Computed values

According to PET-MAD-S 1.6 (machine-learned potential), trigonal C1 S1 Sc1 Y1 (P-3m1) has a lowest q = 0 optical phonon frequency ν<sub>opt</sub> (minus sign if imaginary) of 86.68 1/cm.

At the r²SCAN level, the (010) surface of WAl4 (Cm) shows a surface energy per unit area of 1.61 J m⁻².